Simulation summary

compound; symmetry; lab value; functional; result
Mg15Ag; P-6m2; -; r2SCAN; "E above hull 17 meV atom⁻¹; cohesive energy 1.80 eV/atom; density of states at the Fermi energy 0.35 per eV per atom; unrenormalised electronic heat capacity coefficient 13.1 mJ/(mol K²); ρ 2.24 g/cm3"
Co3RhGa4; Pmmm; -; r2SCAN; "E above hull 15 meV atom⁻¹; cohesive energy 4.18 eV/atom; density of states at the Fermi energy 0.30 per eV per atom; unrenormalised electronic heat capacity coefficient 5.60 mJ/(mol K²); ρ 9.49 g/cm3"
orthorhombic Rh₄SnAs₃; Imm2, #44; -; r2SCAN; "E above hull 49 meV atom⁻¹; cohesive energy 4.72 eV/atom; density of states at the Fermi energy 0.36 per eV per atom; unrenormalised electronic heat capacity coefficient 6.72 mJ/(mol K²); ρ 9.52 g/cm3; formation enthalpy with spin-orbit coupling -0.510 eV/atom"
orthorhombic CoBiTe; Pmn2₁, #31; -; PBEsol+DMFT; Sommerfeld constant 4.020 mJ/(mol K²)
tetragonal SrRhPdSn₂; I4̄m2, #119; -; r2SCAN; "E above hull 48 meV atom⁻¹; cohesive energy 4.24 eV/atom; density of states at the Fermi energy 0.59 per eV per atom; unrenormalised electronic heat capacity coefficient 7.00 mJ/(mol K²); ρ 7.59 g/cm3; formation enthalpy with spin-orbit coupling -0.662 eV/atom"
hexagonal Zr₅Al₃; P6₃/mcm, #193; Zr5Al3 (phase not stated): density = 5.392 g/cm³ (X-ray density); r2SCAN; "E above hull 61 meV atom⁻¹; cohesive energy 5.29 eV/atom; density of states at the Fermi energy 0.97 per eV per atom; unrenormalised electronic heat capacity coefficient 18.32 mJ/(mol K²); ρ 5.35 g/cm3"
tetragonal Nb₂VRu₉; P4/mmm, #123; -; r2SCAN; "cohesive energy 6.31 eV/atom; density of states at the Fermi energy 1.05 per eV per atom; unrenormalised electronic heat capacity coefficient 29.8 mJ/(mol K²); ρ 11.2 g/cm3"
orthorhombic BaZn₂Al₄; Cmmm, #65; -; r2SCAN; "E above hull 55 meV atom⁻¹; cohesive energy 2.95 eV/atom; density of states at the Fermi energy 0.37 per eV per atom; unrenormalised electronic heat capacity coefficient 6.09 mJ/(mol K²); ρ 4.37 g/cm3"